Calculated properties

We ran r2SCAN+rVV10 on CoCu2AgAu7O2 [#160] and found that its unit-cell volume (hexagonal axes, 39 atoms) is 565.9 Å³ and its volume per atom is 14.51 Å³. When LiV4O8 [#1] is calculated with HSE06 hybrid DFT, the unit cell volume is 122.1 Å³ and the number of atoms in the cell is 13. We ran HSE06 hybrid DFT on KNaCu2Se2 [#164] and found that its unit-cell volume is 134.0 Å³ and its number of formula units Z is 1. When Zr2TcIr [#225] is calculated with r2SCAN meta-GGA, the volume of the unit cell (Z = 4) is 281.8 Å³. When Ag2Te3Mo3O16 [#5] is calculated with r2SCAN meta-GGA, the unit cell volume is 684.9 Å³ and the number of formula units Z is 2. When Ca2Pd4Zn5 [#69] is calculated with r2SCAN meta-GGA, the conventional cell volume is 806.1 Å³ and the number of formula units Z is 4. When CuSn2Bi3 [P3] is calculated with r2SCAN+rVV10, the volume of the unit cell (72 atoms) is 2230 Å³. When Li2Mg4Hf9N14 [P-3m1] is calculated with r2SCAN meta-GGA, the volume of the conventional unit cell (Z = 1) is 321.3 Å³. We ran r2SCAN meta-GGA on Sr3O(CO4) [#140] and found that its conventional cell volume (Z = 4) is 465.8 Å³. We ran r2SCAN+D3(BJ) on In3GaSe3S [Pm] and found that its unit cell volume is 440.6 Å³, its number of formula units Z is 2 and its volume per atom is 27.53 Å³. We ran r2SCAN meta-GGA on Sc2OsSi2 [#127] and found that its cell volume V (10 atoms) is 164.2 Å³. When C16H13NO4 [#2] is calculated with r2SCAN+rVV10, the cell volume V (Z = 2) is 620.8 Å³. We ran r2SCAN meta-GGA on Sr5CaRu3H18 [#156] and found that its volume of the unit cell (Z = 1) is 319.9 Å³. When CaZr4Zn5 [#123] is calculated with PET-OMat-S (machine-learned potential), the cell volume (10 atoms) is 196.4 Å³. When HfCr3N4 [#65] is calculated with DFT (PBEsol), the cell volume V (Z = 2) is 149.6 Å³. We ran r2SCAN meta-GGA on defect chalcopyrite CdAl2Te4 and found that its unit cell volume (Z = 2) is 462.8 Å³. We ran PET-OMAD-S (machine-learned potential) on scheelite SrWO4 and found that its unit-cell volume (Z = 4) is 346.1 Å³ and its volume per atom is 14.42 Å³. We ran r2SCAN meta-GGA on Li4MoO5 [I4] and found that its conventional cell volume (20 atoms) is 177.0 Å³. When Ga3AlO6 [#2] is calculated with r2SCAN meta-GGA, the cell volume V (20 atoms) is 203.4 Å³. We ran r2SCAN+rVV10 on K5CuI4 [#139] and found that its unit cell volume (20 atoms) is 842.8 Å³. We ran r2SCAN meta-GGA on MnCo3Si6 [#164] and found that its unit-cell volume is 116.4 Å³ and its number of atoms in the cell is 10. When LuAg3Br6 [#12] is calculated with r2SCAN+rVV10, the cell volume V (Z = 2) is 545.4 Å³. We ran r2SCAN+rVV10 on KCaBi [#129] and found that its volume of the conventional unit cell is 240.1 Å³ and its number of formula units Z is 2. We ran r2SCAN meta-GGA on Al2B4As3PSb2 [Cm] and found that its unit cell volume (Z = 2) is 429.5 Å³. We ran PET-MAD-S 1.6 (machine-learned potential) on Cd3ZnS2Se2 [#6] and found that its unit cell volume is 203.7 Å³ and its number of formula units Z is 1. When CuSnS2 [P4mm] is calculated with DFT-LDA, the unit cell volume (4 atoms) is 76.60 Å³. We ran r2SCAN meta-GGA on Ge4S6SeTe [R3m] and found that its volume of the unit cell (hexagonal axes) is 764.0 Å³ and its number of atoms in the cell is 36. When SrPbHf2S5O [Imm2] is calculated with r2SCAN meta-GGA, the conventional cell volume is 440.6 Å³ and the number of atoms in the cell is 20. When WSSe [P-6m2] is calculated with rev-vdW-DF2, the volume of the conventional unit cell is 116.9 Å³ and the number of formula units Z is 2. When SrZn2As2 [#164] is calculated with DFT (PBEsol), the cell volume V is 109.3 Å³ and the number of formula units Z is 1. We ran r2SCAN meta-GGA on Cu3AgGe4P4S4 [#160] and found that its unit cell volume (hexagonal axes, Z = 3) is 932.4 Å³. We ran r2SCAN+rVV10 on Sc3MgPtP5 [#156] and found that its unit-cell volume is 1439 Å³ and its number of atoms in the cell is 80.